We ran DFT-r2SCAN on Li₂PtP₂ (P4/mbm) and found that its interband contribution to ε2 at 3 eV is 5.4 and its interband contribution to ε2 at 5 eV is 9.6.